Computed values

monoclinic GaIn2S6Y (C2/c) was studied in r2SCAN+rVV10, where its mean Bader basin volume (Y) equals 15.1 Å³, its mean Bader basin volume (In) equals 17.3 Å³, its mean Bader basin volume (Ga) equals 13.0 Å³ and its mean Bader basin volume (S) equals 30.2 Å³.
Within r2SCAN, hexagonal Ga4Pt6Sr (P-6m2) is found to have a mean Bader basin volume (Sr) of 16.7 Å³, a mean Bader basin volume (Pt) of 20.1 Å³ and a mean Bader basin volume (Ga) of 11.7 Å³.
Er2OBr3 (C2/m) was studied in r2SCAN+rVV10, where its mean Bader basin volume (Er) equals 15.3 Å³, its mean Bader basin volume (O) equals 13.0 Å³ and its mean Bader basin volume (Br) equals 33.7 Å³.
monoclinic Ca8Ir2Pd (Cm) was studied in r2SCAN, where its mean Bader basin volume (Ca) equals 18.7 Å³, its mean Bader basin volume (Ir) equals 58.5 Å³ and its mean Bader basin volume (Pd) equals 53.1 Å³.